[r2SCAN] RhCo3Zr4 in Pm: E above hull = 104 meV/atom, E_coh = 5.65 eV/atom, total DOS at the Fermi energy = 0.54 per eV per atom, unrenormalized Sommerfeld coefficient γ0 = 10.24 mJ/(mol K²), ρ = 8.00 g/cc
[r2SCAN] Pd5Pt4Au in P4/mmm: E above hull = 15 meV/atom, E_coh = 4.70 eV/atom, total DOS at the Fermi energy = 1.36 per eV per atom, unrenormalized Sommerfeld coefficient γ0 = 32.0 mJ/(mol K²), ρ = 16.39 g/cc, formation energy with SOC = -0.050 eV/atom
[r2SCAN] In11Sr3 in Immm: E above hull = 7 meV/atom, E_coh = 2.69 eV/atom, total DOS at the Fermi energy = 0.38 per eV per atom, unrenormalized Sommerfeld coefficient γ0 = 12.6 mJ/(mol K²), ρ = 6.36 g/cc
[r2SCAN] InCo2Pr in Pmma: E above hull = 89 meV/atom, total DOS at the Fermi energy = 0.51 per eV per atom, unrenormalized Sommerfeld coefficient γ0 = 4.84 mJ/(mol K²), ρ = 7.88 g/cc, net magnetic moment excluding 4f moments = 3.7 μB per formula unit
[r2SCAN] MgZrTi3S8 in R-3m: E above hull = 23 meV/atom, E_coh = 5.10 eV/atom, total DOS at the Fermi energy = 0.35 per eV per atom, unrenormalized Sommerfeld coefficient γ0 = 10.8 mJ/(mol K²), ρ = 3.25 g/cc
[r²SCAN+rVV10] Bi2Ge3Se6 in R3m: E above hull = 78 meV/atom, E_coh = 3.30 eV/atom, total DOS at the Fermi energy = 0.16 per eV per atom, unrenormalized Sommerfeld coefficient γ0 = 4.2 mJ/(mol K²), ρ = 6.52 g/cc, formation energy with SOC = -0.218 eV/atom
[r2SCAN] AmMnOTe2 in C2/m: E above hull = 55 meV/atom, E_coh = 4.13 eV/atom, total DOS at the Fermi energy = 0.71 per eV per atom, unrenormalized Sommerfeld coefficient γ0 = 8.30 mJ/(mol K²), ρ = 8.44 g/cc, formation energy with SOC = -1.563 eV/atom
[r2SCAN] HfTi3CN3 in Pm-3m: E above hull = 39 meV/atom, E_coh = 7.01 eV/atom, total DOS at the Fermi energy = 0.36 per eV per atom, unrenormalized Sommerfeld coefficient γ0 = 6.80 mJ/(mol K²), ρ = 7.62 g/cc, formation energy with SOC = -1.706 eV/atom
[r2SCAN] Ga4Au3PtCa2 in P-4m2: E above hull = 21 meV/atom, E_coh = 3.82 eV/atom, total DOS at the Fermi energy = 0.38 per eV per atom, unrenormalized Sommerfeld coefficient γ0 = 9.1 mJ/(mol K²), ρ = 9.60 g/cc, formation energy with SOC = -0.688 eV/atom
[r2SCAN] InTiHfC in P-6m2: E above hull = 24 meV/atom, E_coh = 6.05 eV/atom, total DOS at the Fermi energy = 0.26 per eV per atom, unrenormalized Sommerfeld coefficient γ0 = 2.44 mJ/(mol K²), ρ = 8.97 g/cc, formation energy with SOC = -0.786 eV/atom
[r2SCAN] CuTi4Ge3 in I4/mcm: E above hull = 60 meV/atom, E_coh = 4.87 eV/atom, total DOS at the Fermi energy = 0.71 per eV per atom, unrenormalized Sommerfeld coefficient γ0 = 13.28 mJ/(mol K²), ρ = 6.44 g/cc
[r2SCAN] Y5Ru2In2 in Cmce: E above hull = 86 meV/atom, E_coh = 4.63 eV/atom, total DOS at the Fermi energy = 0.68 per eV per atom, unrenormalized Sommerfeld coefficient γ0 = 14.49 mJ/(mol K²), ρ = 6.29 g/cc
[r2SCAN] AlCaSi in P63/mmc: E above hull = 0.0 meV/atom, E_coh = 3.89 eV/atom, total DOS at the Fermi energy = 0.35 per eV per atom, unrenormalized Sommerfeld coefficient γ0 = 2.49 mJ/(mol K²), ρ = 2.38 g/cc
[r2SCAN] Ir6NiCr in P4/mmm: E above hull = 40 meV/atom, E_coh = 6.46 eV/atom, total DOS at the Fermi energy = 0.80 per eV per atom, unrenormalized Sommerfeld coefficient γ0 = 15.12 mJ/(mol K²), ρ = 19.23 g/cc, formation energy with SOC = -0.105 eV/atom
[r2SCAN] Zn10YSr in Pmmm: E above hull = 12 meV/atom, E_coh = 2.01 eV/atom, total DOS at the Fermi energy = 0.31 per eV per atom, unrenormalized Sommerfeld coefficient γ0 = 8.8 mJ/(mol K²), ρ = 6.63 g/cc
[r2SCAN] In3CuZr2 in Cm: E above hull = 81 meV/atom, E_coh = 4.03 eV/atom, total DOS at the Fermi energy = 0.27 per eV per atom, unrenormalized Sommerfeld coefficient γ0 = 3.78 mJ/(mol K²), ρ = 7.97 g/cc
[r2SCAN] Fe7P4 in P-6m2: E above hull = 98 meV/atom, E_coh = 4.45 eV/atom, total DOS at the Fermi energy = 0.38 per eV per atom, unrenormalized Sommerfeld coefficient γ0 = 10.0 mJ/(mol K²), ρ = 6.72 g/cc
[r2SCAN] Ag9Ge2O8I in C2/m: E above hull = 11 meV/atom, E_coh = 3.54 eV/atom, total DOS at the Fermi energy = 0.04 per eV per atom, unrenormalized Sommerfeld coefficient γ0 = 2.0 mJ/(mol K²), ρ = 6.86 g/cc, formation energy with SOC = -0.663 eV/atom
[r2SCAN] Ga2Pt4HfY in P-6m2: E above hull = 26 meV/atom, E_coh = 5.96 eV/atom, total DOS at the Fermi energy = 0.43 per eV per atom, unrenormalized Sommerfeld coefficient γ0 = 8.16 mJ/(mol K²), ρ = 13.79 g/cc, formation energy with SOC = -1.075 eV/atom
[r2SCAN] LaMg2Au4In in R-3m: E above hull = 88 meV/atom, E_coh = 3.54 eV/atom, total DOS at the Fermi energy = 0.44 per eV per atom, unrenormalized Sommerfeld coefficient γ0 = 8.24 mJ/(mol K²), ρ = 10.58 g/cc, formation energy with SOC = -0.620 eV/atom
[r2SCAN] InAuSm in P-62m (remark: 4f levels left out): E above hull = 0.0 meV/atom, total DOS at the Fermi energy = 0.41 per eV per atom, unrenormalized Sommerfeld coefficient γ0 = 2.88 mJ/(mol K²), ρ = 10.83 g/cc, formation energy with SOC = -0.873 eV/atom
[r²SCAN+rVV10] PtHgRb2Br6 in Fm-3m: E above hull = 77 meV/atom, E_coh = 2.78 eV/atom, total DOS at the Fermi energy = 0.06 per eV per atom, unrenormalized Sommerfeld coefficient γ0 = 1.4 mJ/(mol K²), ρ = 5.49 g/cc, formation energy with SOC = -1.026 eV/atom
[r²SCAN+U] PdFe3Cu2O8 in R-3m: E above hull = 101 meV/atom, total DOS at the Fermi energy = 0.32 per eV per atom, unrenormalized Sommerfeld coefficient γ0 = 10.5 mJ/(mol K²), ρ = 5.75 g/cc
[r2SCAN] Ti5VAu2 in P-4m2: E above hull = 0.0 meV/atom, E_coh = 4.73 eV/atom, total DOS at the Fermi energy = 0.65 per eV per atom, unrenormalized Sommerfeld coefficient γ0 = 12.24 mJ/(mol K²), ρ = 8.78 g/cc, formation energy with SOC = -0.396 eV/atom
[r²SCAN+rVV10] Bi2ScCa in R-3m: E above hull = 71 meV/atom, E_coh = 3.71 eV/atom, total DOS at the Fermi energy = 0.44 per eV per atom, unrenormalized Sommerfeld coefficient γ0 = 4.16 mJ/(mol K²), ρ = 6.96 g/cc, formation energy with SOC = -0.854 eV/atom
[r2SCAN] Hf2Ni3Cu4 in C2/m: E above hull = 0.0 meV/atom, E_coh = 5.01 eV/atom, total DOS at the Fermi energy = 0.36 per eV per atom, unrenormalized Sommerfeld coefficient γ0 = 7.65 mJ/(mol K²), ρ = 11.17 g/cc, formation energy with SOC = -0.319 eV/atom
[r2SCAN] Ru2Ca in Cmcm: E above hull = 68 meV/atom, E_coh = 4.82 eV/atom, total DOS at the Fermi energy = 1.03 per eV per atom, unrenormalized Sommerfeld coefficient γ0 = 7.29 mJ/(mol K²), ρ = 7.61 g/cc
[r2SCAN] Pt2Ca13 in P-1: E above hull = 9 meV/atom, E_coh = 2.90 eV/atom, total DOS at the Fermi energy = 0.87 per eV per atom, unrenormalized Sommerfeld coefficient γ0 = 30.6 mJ/(mol K²), ρ = 2.60 g/cc, formation energy with SOC = -0.322 eV/atom
[r2SCAN] GaIn2Au2 in P21/m: E above hull = 79 meV/atom, E_coh = 3.10 eV/atom, total DOS at the Fermi energy = 0.36 per eV per atom, unrenormalized Sommerfeld coefficient γ0 = 4.25 mJ/(mol K²), ρ = 10.07 g/cc, formation energy with SOC = -0.219 eV/atom
[r2SCAN] RhVTa in P4mm: E above hull = 67 meV/atom, E_coh = 6.38 eV/atom, total DOS at the Fermi energy = 0.62 per eV per atom, unrenormalized Sommerfeld coefficient γ0 = 4.38 mJ/(mol K²), ρ = 12.43 g/cc, formation energy with SOC = -0.356 eV/atom
[r2SCAN] Ti4Hf3 in P63/m: E above hull = 50 meV/atom, E_coh = 5.37 eV/atom, total DOS at the Fermi energy = 0.89 per eV per atom, unrenormalized Sommerfeld coefficient γ0 = 14.63 mJ/(mol K²), ρ = 8.85 g/cc, formation energy with SOC = 0.032 eV/atom
[r2SCAN] Rh5Hf2Sb in Pbam: E above hull = 0.0 meV/atom, E_coh = 6.23 eV/atom, total DOS at the Fermi energy = 0.06 per eV per atom, unrenormalized Sommerfeld coefficient γ0 = 1.20 mJ/(mol K²), ρ = 13.02 g/cc, formation energy with SOC = -0.919 eV/atom